DFT results

DFT-PBEsol gives Mn$_3$Ga$_2$Al (space group Cmmm, no. 65) (under +1.5% shear between [010] and [001]) a min. optical phonon freq. at Γ (imag. as negative) of 161.3 1/cm.
DFT-r2SCAN gives Sc3Co2RuSn3 (space group P-62m) a mean Bader charge on scandium atoms of 1.50 e, a mean Bader charge on cobalt atoms of -1.03 e, a mean Bader charge on ruthenium atoms of -1.09 e and a mean Bader charge on tin atoms of -0.45 e.